Computed values

HSE predicts that MoP (P6̄m2) (+1.5% biaxial strain parallel to (112̄0)) has a D(E) averaged from about 0.2 eV below to about 0.2 eV above EF of 0.291 states/eV per atom, a Fermi velocity averaged over the Fermi surface of 7.817 10⁵ m/s, an E_strain of 10.53 meV per atom and a mean biaxial stress (tension positive) of 7.842 GPa.
vdW-DF3-opt1 gives CaAlF₆ (Fm3̄m) a D(E) averaged from about 0.2 eV below to about 0.2 eV above EF of 1.359 states/eV per atom.
rev-vdW-DF2 predicts that NbRe₂S₂Se₄ (P3m1) has a D(E) averaged from about 0.2 eV below to about 0.2 eV above EF of 0.879 states/eV per atom.
LDA predicts that Pt₃Mg (Cmmm) has a D(E) averaged from about 0.2 eV below to about 0.2 eV above EF of 0.712 states/eV per atom and a Fermi velocity averaged over the Fermi surface of 5.169 10⁵ m/s.
r²SCAN predicts that CrMnAs₂ (Pmn2₁) (+1% biaxial strain parallel to (100), zero out-of-plane strain) has a D(E) averaged from about 0.2 eV below to about 0.2 eV above EF of 0.624 states/eV per atom, a spin polarization ratio near the Fermi energy of -17.68 % and a max. atomic spin moment ms of 2.696 μB.
HSE gives Zr₂Si (I4/mcm) (+0.8% biaxial strain parallel to (001)) a D(E) averaged from about 0.2 eV below to about 0.2 eV above EF of 0.382 states/eV per atom, an E_strain of 2.034 meV per atom and a mean biaxial stress (tension positive) of 2.022 GPa.
GGA-PBEsol predicts that MnB4 (Pnnm) (+2.25% uniaxial strain along [100]) has a D(E) averaged from about 0.2 eV below to about 0.2 eV above EF of 0.217 states/eV per atom, a spin polarization ratio near the Fermi energy of -4.88 %, a max. atomic spin moment ms of 0.521 μB, an E_strain of 4.969 meV per atom and a uniaxial stress (+ tensile, − compressive) of 10.65 GPa.
r²SCAN gives YGe2 (I41/amd) (+2% biaxial strain in the (001) plane, other dimensions held) a D(E) averaged from about 0.2 eV below to about 0.2 eV above EF of 0.329 states/eV per atom, an E_strain of 9.554 meV per atom and a mean biaxial stress (tension positive) of 3.348 GPa.